Computed values

According to r2SCAN, Rb2TeS2 (space group Cmc21) (+2% biaxial strain in the (001) plane) has a longest distance from Rb to its first shell of neighbours of 4.059 Å and a strain normal to the (001) plane of -0.990 %.